First-principles data

r²SCAN gives CaYMg14 (P4/mmm) a worst-axis resistivity scaling figure of merit ρ0 × λ of 24.1 ×10⁻¹⁶ Ω m². r²SCAN gives tetragonal Tb5Tl3 (#140) a worst-axis resistivity scaling figure of merit ρ0 × λ of 64.4 ×10⁻¹⁶ Ω m². r²SCAN predicts that orthorhombic MnPd5Au6 (#65) has a worst-axis resistivity scaling figure of merit ρ0 × λ of 15.5 ×10⁻¹⁶ Ω m² and a degree of transport spin polarisation of 19 %. r²SCAN predicts that orthorhombic AuGeS (#29) has a worst-axis resistivity scaling figure of merit ρ0 × λ of 47.5 ×10⁻¹⁶ Ω m². r²SCAN predicts that tetragonal MnCoGa2 (#139) has a worst-axis resistivity scaling figure of merit ρ0 × λ of 46.4 ×10⁻¹⁶ Ω m². r²SCAN predicts that tetragonal Pd4PtIn5 (#123) has a worst-axis resistivity scaling figure of merit ρ0 × λ of 11.5 ×10⁻¹⁶ Ω m². r²SCAN gives monoclinic Au7Zn2Ga2 (#12) a worst-axis resistivity scaling figure of merit ρ0 × λ of 18.5 ×10⁻¹⁶ Ω m². r²SCAN predicts that monoclinic CoPd2 (#12) has a worst-axis resistivity scaling figure of merit ρ0 × λ of 15.1 ×10⁻¹⁶ Ω m² and a degree of transport spin polarisation of 48 %. r²SCAN predicts that tetragonal YCo4Si6 (#121) has a worst-axis resistivity scaling figure of merit ρ0 × λ of 52.9 ×10⁻¹⁶ Ω m². r²SCAN predicts that Ti3GeN (Cmcm) has a worst-axis resistivity scaling figure of merit ρ0 × λ of 31.0 ×10⁻¹⁶ Ω m². r²SCAN predicts that hexagonal LuCo6Ge6 (#191) has a worst-axis resistivity scaling figure of merit ρ0 × λ of 55.7 ×10⁻¹⁶ Ω m². r²SCAN predicts that monoclinic Sc6SiSe5 (#12) has a worst-axis resistivity scaling figure of merit ρ0 × λ of 21.2 ×10⁻¹⁶ Ω m². r²SCAN gives tetragonal MgMo2Si2 (#127) a worst-axis resistivity scaling figure of merit ρ0 × λ of 114 ×10⁻¹⁶ Ω m². r²SCAN predicts that Sr3LaSi8 (P-4m2) has a worst-axis resistivity scaling figure of merit ρ0 × λ of 57.6 ×10⁻¹⁶ Ω m². r²SCAN predicts that Hf2Co4Ga3 (C2/m) has a worst-axis resistivity scaling figure of merit ρ0 × λ of 291 ×10⁻¹⁶ Ω m². r²SCAN predicts that orthorhombic LaAu4Ge2 (#65) has a worst-axis resistivity scaling figure of merit ρ0 × λ of 16.7 ×10⁻¹⁶ Ω m². r²SCAN predicts that hexagonal ZrMo2 (#194) has a worst-axis resistivity scaling figure of merit ρ0 × λ of 14.3 ×10⁻¹⁶ Ω m². r²SCAN gives orthorhombic MgNiB4 (#55) a worst-axis resistivity scaling figure of merit ρ0 × λ of 24.7 ×10⁻¹⁶ Ω m². r2SCAN+rVV10 gives monoclinic PdBiSb (#11) a worst-axis resistivity scaling figure of merit ρ0 × λ of 19.4 ×10⁻¹⁶ Ω m². r²SCAN gives tetragonal Ti5CrIr4 (#123) a worst-axis resistivity scaling figure of merit ρ0 × λ of 62.1 ×10⁻¹⁶ Ω m². r²SCAN gives tetragonal Sc2AgAl2 (#127) a worst-axis resistivity scaling figure of merit ρ0 × λ of 20.1 ×10⁻¹⁶ Ω m². r²SCAN gives monoclinic Mg3Mn4S8 (#12) a worst-axis resistivity scaling figure of merit ρ0 × λ of 67.4 ×10⁻¹⁶ Ω m² and a degree of transport spin polarisation of 100 %. r²SCAN predicts that tetragonal Y2PdAu3Ga4 (#115) has a worst-axis resistivity scaling figure of merit ρ0 × λ of 17.8 ×10⁻¹⁶ Ω m². r²SCAN gives monoclinic Sr3Au8Ga3 (#12) a worst-axis resistivity scaling figure of merit ρ0 × λ of 26.8 ×10⁻¹⁶ Ω m².